First-principles data

Within HSE06, BeSb$_{2}$ (P4$_{1}$2$_{1}$2) is found to have a theoretical least direct gap of 1.62 eV and a theoretical band gap with spin-orbit coupling of 1.07 eV.

C3H8ClNO2 (P212121) was studied in HSE06, where its theoretical least direct gap equals 6.43 eV and its theoretical band gap with spin-orbit coupling equals 6.37 eV.